{"formula": "Hf1 Sn1 Ti1", "sg": "I4mm", "xc": "r2SCAN+SOC", "unit-cell volume (6 atoms) [Å³]": 119.8, "volume per atom [Å³]": 19.96}
{"formula": "In1 Sb1", "sg": "P4/mmm", "xc": "PBEsol", "unit cell volume [Å³]": 53.04, "number of atoms in the cell": 2}
{"formula": "C2 K2 Rh1", "sg": "P-3m1", "xc": "r2SCAN+rVV10", "conventional cell volume [Å³]": 119.4, "number of atoms in the cell": 5}
{"formula": "Ag1 Pd7", "sg": "C2/m", "xc": "PET-MAD-S 1.6 (machine-learned potential)", "conventional cell volume [Å³]": 243.4, "number of formula units Z": 2, "volume per atom [Å³]": 15.21}
{"formula": "PtIr3", "sg": "Cmmm", "xc": "OFR2", "unit-cell volume (Z = 2) [Å³]": 115.0}
{"formula": "TiSn3S5Te3", "sg": "P3m1", "xc": "r2SCAN+D3(BJ)", "unit cell volume (Z = 1) [Å³]": 305.5}
{"formula": "Fe1 Ni1", "sg": "Pm-3m", "xc": "PBE", "volume of the conventional unit cell [Å³]": 23.34, "number of atoms in the cell": 2}
{"formula": "CoPt5", "sg": "P-62m", "xc": "SevenNet-0 (machine-learned potential)", "volume of the conventional unit cell (Z = 1) [Å³]": 90.55}
{"formula": "Ba2SnB2S6", "sg": "P-3", "xc": "r2SCAN", "volume of the conventional unit cell [Å³]": 278.1, "number of atoms in the cell": 11, "volume per atom [Å³]": 25.28}
{"formula": "C1 N4 Si2", "sg": "Aea2", "xc": "PBE", "unit cell volume (Z = 4) [Å³]": 379.1, "volume per atom [Å³]": 13.54}
{"formula": "Hg4ZnS5", "sg": "R3m", "xc": "PBEsol", "volume of the unit cell (hexagonal axes) [Å³]": 722.0, "number of formula units Z": 3}
{"formula": "MgCrC2O6", "sg": "C2/c", "xc": "r2SCAN+U+rVV10", "unit cell volume (80 atoms) [Å³]": 885.6}
{"formula": "Nb1 O4 Y1", "sg": "I41/amd", "xc": "LDA", "cell volume [Å³]": 337.1, "number of formula units Z": 4}
{"formula": "S8 Sn3 Ti1", "sg": "R-3m", "xc": "PBE", "unit-cell volume (hexagonal axes) [Å³]": 846.2, "number of atoms in the cell": 36}
{"formula": "α-BeSO4", "xc": "PBE", "volume of the unit cell [Å³]": 148.2, "number of atoms in the cell": 12, "volume per atom [Å³]": 12.35}
{"formula": "Li8 Sn1", "sg": "I4/mmm", "xc": "PBEsol", "cell volume [Å³]": 338.8, "number of formula units Z": 2, "volume per atom [Å³]": 18.82}
{"formula": "Co1 Mo1 Pt1", "sg": "P21/m", "xc": "PBEsol", "conventional cell volume (Z = 2) [Å³]": 80.15, "volume per atom [Å³]": 13.36}
{"formula": "Cd2 Se3 Zn1", "sg": "Cmc21", "xc": "MACE-MPA-0 (machine-learned potential)", "unit cell volume [Å³]": 670.5, "number of atoms in the cell": 24, "volume per atom [Å³]": 27.94}
{"formula": "Ba1 Li1 O6 Ru1 Sr1", "sg": "F-43m", "xc": "HSE06", "conventional cell volume [Å³]": 495.8, "number of formula units Z": 4}
{"formula": "Cu1 Zn8", "sg": "I4/mmm", "xc": "r2SCAN", "unit-cell volume (18 atoms) [Å³]": 248.0}
{"formula": "C1 O1 Zr2", "sg": "R-3m", "xc": "LDA", "volume of the conventional unit cell (hexagonal axes) [Å³]": 145.4, "number of formula units Z": 3}
{"formula": "MgTiO3 perovskite", "sg": "Pnma", "xc": "PET-OMat-S (machine-learned potential)", "unit cell volume (20 atoms) [Å³]": 202.6}
{"formula": "Hf1 O2", "sg": "Pca21", "xc": "r2SCAN", "unit cell volume (12 atoms) [Å³]": 133.5, "volume per atom [Å³]": 11.13}
{"formula": "sanbornite (BaSi2O5)", "xc": "revPBE+D3", "unit-cell volume (Z = 4) [Å³]": 483.2}